First-principles data

With DFT (r2SCAN), we obtain for thiospinel Ir2CuS4 (Fd-3m, cubic) a ρ(300 K) of 140 μΩ cm.

Measurements on NbB (Cmcm) find a resistivity of 64.5 μΩ cm (CrB type, 298 K). Calculations on CrB-type niobium monoboride with DFT (PBEsol) yield a ρ(300 K) of 9 μΩ cm.

With DFT (PBEsol), we obtain for Ti2C (dititanium carbide) (Cmcm, orthorhombic) (on the lattice of Ti2O) a ρ(300 K) of 23 μΩ cm.

Calculations on BiNb3 (Pm-3n, cubic) with PBEsol+SOC yield a ρ(300 K) of 88 μΩ cm.

With DFT (PBEsol), we obtain for La2Cu2SbP (P-6m2) (on the lattice of La2Pt2SbP) (remark: doubtful) a ρ(300 K) of 109 μΩ cm.

With DFT (r2SCAN), we obtain for η-Al2NiTi3O a ρ(300 K) of 130 μΩ cm.

Calculations on Re2VTi (Fm-3m, cubic) with DFT (PBEsol) yield a ρ(300 K) of 6 μΩ cm.

With DFT (PBEsol), we obtain for Sn2TiSc3N2 (P3m1, trigonal) a ρ(300 K) of 17 μΩ cm.